Task: estimate the r2SCAN+rVV10 result for YAcS3 (space group #62).
Answer: net magnetic moment 0.00 μB per formula unit

Task: estimate the r2SCAN+rVV10 result for HfZr2Se2S4 (space group #164).
Answer: magnetic moment per formula unit 0.00 μB

Q: What does r2SCAN+rVV10 give for La3SbO3 (space group C2/m)?
A: The total magnetic moment per formula unit is 0.00 μB.

Q: What does r2SCAN give for CuCr2O6 (space group #2)?
A: The total spin moment is 1.00 μB/formula unit.

Task: estimate the r2SCAN result for ScSi2 (space group Cmcm).
Answer: total spin moment 0.00 μB per formula unit

Task: estimate the LAK result for Rb2Zn3SiP4 (space group C222).
Answer: magnetic moment 0.00 μB per formula unit

Task: estimate the r2SCAN result for Zr6ZnTl (space group P4/mmm).
Answer: magnetic moment per formula unit 0.00 μB

Task: estimate the r2SCAN result for Ba5SrIr4O18 (space group #5).
Answer: total spin moment 0.00 μB per formula unit